Simulation summary

At the r²SCAN level, the niobium vanadium nickel boride NbVNi2B2 in Pmn21, orthorhombic shows an energy of formation of -0.58 eV/atom.

At the r²SCAN level, AgZnF5 in P-1 shows a density of 4.65 g/cm³, an energy above competing phases of 9 meV/atom and a cohesive energy of 3.02 eV/atom.

According to r²SCAN, the yttrium carbide YC3 in Cmcm, orthorhombic has a volume of 11.6 Å³/atom.

At the r2SCAN+rVV10 level, cobalt oxyhydroxide in P21/c, monoclinic shows a density of 5.65 g/cm³ and a cohesive energy of 4.55 eV/atom. Experiment gives CoO(OH) (heterogenite, R-3m) a density of 4.931 g/cm³ (calculated from X-ray cell).

According to PBE, Ta2RuCu in P4mm (remark: doubtful: it includes the strain energy of another functional's geometry) has an energy of formation of -0.10 eV/atom.

At the MACE-MPA-0 (machine-learned potential) level, the iridium palladium nickel silicide Ir2PdNiSi4 in Pm, monoclinic shows a shear modulus (Hill average) of 75.73 GPa, a Young's modulus (Hill average) of 198.3 GPa, a Poisson's ratio (Hill average) of 0.309, a longitudinal speed of sound in a polycrystal of 5.295 km/s, a transverse speed of sound in a polycrystal of 2.781 km/s and an elastic Debye temperature of 383.9 K.

At the r2SCAN, of the electrons alone, at long wavelengths level, NaB5C in I4/mmm shows a refractive index of 2.385 and a birefringence of 0.096.

At the HSE06 level, the lithium thallium fluoride LiTlF4 in I41/a, tetragonal shows a calculated least direct gap of 4.94 eV.

According to RPBE against the same mixture, HoNiSb2 in P4/nmm (compare: mixture) has an energy in RPBE above the mixture of its competing phases of 28 meV per atom.

At the r2SCAN, for the best-conducting or the mean polarisation level, the palladium antimonide Pd3Sb in Fm-3m, cubic shows an energy of the lowest plasmon for the best-conducting or the mean polarisation of 17.20 eV.

According to HSE06, the platinum tungsten oxide PtWO4 in Cmmm, orthorhombic has a calculated least direct gap of 0.74 eV.

At the HSE06 level, Na4Al3Ge3O12Cl sodalite shows a calculated least direct gap of 6.00 eV.

At the r2SCAN+rVV10 level, HgB2O4 in P21/c shows a shear modulus of 21 GPa and a Young's modulus of 53 GPa.

At the phonons alone in r2SCAN, at 300 K level, the zirconium titanium arsenide ZrTi3As2 in P4/mmm, tetragonal shows a mean free path of electrons at 300 K in r2SCAN of 7.6 nm.

At the SevenNet-0 (machine-learned potential) level, Pt4Ge3Si3 in Pm, monoclinic (+2.25% [100]/[001] shear strain) shows an energy relative to the unstrained cell of 1.037 meV/atom and a shear stress of 0.842 GPa.

According to spin-polarised PBEsol, Pt/Co3/Rh1/Cu1/Ag1 at −1.5% strain has a work function of 4.61 eV and a cap's work of separation of 5.15 J/m².